LuMoO4 in P-1, triclinic by r²SCANh, of the electrons alone, at long wavelengths -> birefringence δ 0.444, refractive index n 2.239
MgZn2SeTe2 in P3m1, trigonal, constrained to the CdZn2SeTe2 lattice by HSE03 -> calculated lowest direct bandgap 1.470 eV
SrInAlTeSe3 in Aem2 by HSE06 -> calculated electronic band gap 2.13 eV
Y2Mo4O15 in P21/c, C on O's site, site 4e at 0.26 0.64 0.38, in the growth that favours it most by r²SCAN with HSE06 band edges (remark: further charges may be stable) -> formation energy with the Fermi level at midgap 5.32 eV
RaCd2P2 in P-3m1, trigonal by r²SCAN+rVV10 -> in-plane (ab) hole effective mass 0.37 m₀, hole effective mass along the c axis 0.78 m₀
InNF in C2/m, monoclinic by r²SCAN+rVV10 (remark: elastically unstable) -> elastic stiffness C11 17.6 GPa, elastic stiffness C12 12.3 GPa, elastic stiffness C13 0.4 GPa, elastic stiffness C22 23.8 GPa, elastic stiffness C23 4.4 GPa, elastic stiffness C33 12.8 GPa
Ag2CdSnTe4 in I-42m, tetragonal by HSE06 -> calculated minimum vertical gap between the valence and conduction bands 0.59 eV, calculated Eg^SOC 0.35 eV, calculated minimum vertical band gap in the presence of SOC 0.35 eV
W3Zn2CdAl6 in Fmmm, orthorhombic by r²SCAN+SOC -> near-Fermi-level density of states (DOS, window half-width ≈ 0.4 eV) 0.096 states/eV per atom, mixing energy relative to WZnAl2 and WCdAl2 in the I4/mmm structure 13.06 meV per atom